[PBE] SnGe (F-43m): unit cell volume = 244.4 Å³, number of atoms in the cell = 8, volume per atom = 30.55 Å³
[r²SCAN+rVV10] TlBaBiTeO6 (F-43m): unit cell volume = 610.0 Å³, number of formula units Z = 4